Crystal, Space group, System, Theory, Seebeck coefficient at 900 K (doping 1e+18 per cm³) [μV/K], Seebeck coefficient at 900 K (doping 1e+19 per cm³) [μV/K], Seebeck coefficient at 900 K (doping 1e+20 per cm³) [μV/K], Seebeck coefficient at 900 K (doping 1e+21 per cm³) [μV/K]
tetragonal GaAgGeSe₄, No. 82, mobile electrons, r2SCAN + spin-orbit coupling, -484, -297, -170, -104
tetragonal scandium oxyorthosilicate, No. 141, hole-type charge carriers, r2SCAN + spin-orbit coupling, 846, 648, 449, 254
orthorhombic potassium monophosphide, No. 19, hole-type charge carriers, r2SCAN + spin-orbit coupling, 741, 548, 353, 180
monoclinic Ag₂BaGeSe₂S₂, No. 5, mobile electrons, HSE06 + spin-orbit coupling, -561, -365, -186, -76